Simulation summary

- tistarite (Ti$_2$O$_3$), (11$\bar{2}$0) surface, 5.0 Å film: r2SCAN surface energy γ 1.45 J m⁻²
- TiVO4 [P21/c], (010) surface, ending in 2 O over TiV: r2SCAN+U surface energy γ 0.92 J m⁻²
- (010)-oriented orthorhombic RbLuCdTe$_3$ surface [Cmcm, no. 63]: r2SCAN+rVV10 surface energy γ 0.30 J m⁻²
- (21$\bar{3}$0)-oriented trigonal Li$_6$Ni$_2$CuN$_3$ surface [P$\bar{3}$1m, no. 162]: r2SCAN surface energy γ 0.60 J m⁻²
- (100)-oriented monoclinic TaNb$_2$Al$_9$ surface [C2/m, no. 12], 12.8 Å film: LDA (remark: doubtful: it includes the strain energy of another functional's geometry) surface energy γ 2.58 J m⁻²
- dimorphite (As4S3) [Pnma], (430) surface: r2SCAN+D4 surface energy γ 0.15 J m⁻²
- (100)-oriented tetragonal In$_4$GaAs$_5$ surface [I$\bar{4}$, no. 82], 14.2 Å film: PBEsol surface energy γ 0.79 J m⁻²
- (100)-oriented tetragonal Ti$_7$W$_8$ surface [P4$_2$/mnm, no. 136]: r2SCAN surface energy γ 2.54 J m⁻²